MgTaCu4 in F-43m, +1.5% biaxial strain in the (001) plane, other dimensions held | PET-MAD-S 1.6 (machine-learned potential) | total energy per atom referenced to zero strain: 5.533 meV per atom | average in-plane normal stress (+ tensile, − compressive): 4.243 GPa
TaMnFeSi in F-43m, (210) face, no spin | r2SCAN | surface energy σ: 3.4 J m-2
V2MoO7 in Pa-3 | r2SCAN+U | magnetic moment per atom: 0.2 μ_B/atom
Mg2Mn(PO4)2 in P2_1/c | r2SCAN+U | V_zz(Mg): 1.33 ×10²¹ V/m² | η of the EFG at Mg: 0.10 | Mg quadrupolar coupling magnitude: 6.40 MHz | highest ν_NQR(Mg): 1.92 MHz | V_zz(Mn): 3.77 ×10²¹ V/m² | η of the EFG at Mn: 0.49
Zn4Ga in C2/m | r2SCAN | enthalpy of formation: 0.0 eV/atom
Ca2Zn15Al2 in R-3m | r2SCAN | Bader volume averaged over Ca sites: 13.9 Å³ | Bader volume averaged over Zn sites: 16.3 Å³ | Bader volume averaged over Al sites: 15.1 Å³
Cu2ZnSiS4 in Pmn2_1, Si-on-Zn antisite (Si(Zn)) | HSE06 (remark: further charges may be stable) | transition level ε(+2/+1) measured from the VBM: 0.90 eV | transition level ε(+2/+1) measured down from the CBM: 1.77 eV | transition level ε(+1/0) measured from the VBM: 0.96 eV | transition level ε(+1/0) measured down from the CBM: 1.70 eV | transition level ε(0/-2) measured from the VBM: 2.38 eV | transition level ε(0/-2) measured down from the CBM: 0.29 eV
BaSr2Sc2O6 in I4/mmm | HSE06 | computed direct gap E_g^dir: 3.36 eV | computed band gap including spin-orbit coupling: 3.36 eV